First-principles data

r2SCAN meta-GGA run on tetragonal AlCd₂AgTe₄ (I-42m) finished: unit cell volume (Z = 2) = 526.9 Å³
AM05 run on orthorhombic NbScO₄ (Cmc2₁) finished: unit cell volume (24 atoms) = 305.6 Å³
r2SCAN meta-GGA run on rhombohedral Cd₃Zn₂S₃Te₂ (R3m) finished: unit cell volume (hexagonal axes) = 798.9 Å³, number of formula units Z = 3, volume per atom = 26.63 Å³
PET-MAD-S 1.6 (machine-learned potential) run on orthorhombic NbHfSi₄ (Amm2) finished: unit cell volume (12 atoms) = 185.1 Å³
r2SCAN meta-GGA run on orthorhombic CuPr₂S (Cmcm) finished: unit cell volume (16 atoms) = 398.2 Å³, volume per atom = 24.89 Å³
r²SCANh run on rhombohedral CdHgTeSe (R3m) finished: unit cell volume (hexagonal axes) = 383.0 Å³, number of formula units Z = 3
r2SCAN meta-GGA run on tetragonal ZnBaSb₂ (P4/nmm) finished: unit cell volume = 243.3 Å³, number of formula units Z = 2
DFT (PBEsol) run on orthorhombic CoNbGe (Pnma) finished: unit cell volume = 164.7 Å³, number of formula units Z = 4, volume per atom = 13.73 Å³
DFT (PBEsol) run on tetragonal InAu (P4/mmm) finished: unit cell volume = 39.99 Å³, number of atoms in the cell = 2
r2SCAN meta-GGA run on orthorhombic CrC₆O₆ (Pnma) finished: unit cell volume = 805.5 Å³, number of atoms in the cell = 52, volume per atom = 15.49 Å³
DFT (PBE) run on NaLaRu2O6 (Fm-3m) finished: unit cell volume = 482.9 Å³, number of formula units Z = 4
DFT (PBE) run on Zn4Se3O (P-43m) finished: unit cell volume = 161.7 Å³, number of atoms in the cell = 8, volume per atom = 20.22 Å³
r2SCAN meta-GGA run on tetragonal HgSm₂Ge₂ (P4/mbm) finished: unit cell volume = 236.4 Å³, number of atoms in the cell = 10
r2SCAN meta-GGA run on monoclinic PbAg₂Br₄ (C2/m) finished: unit cell volume (14 atoms) = 443.0 Å³
MACE-MPA-0 (machine-learned potential) run on cubic YSc₃N (Pm-3m) finished: unit cell volume (Z = 1) = 99.13 Å³, volume per atom = 19.83 Å³
HSEsol run on tetragonal Hg₇PbTl₂₄Br₄₀ (I-4m2) finished: unit cell volume (144 atoms) = 4594 Å³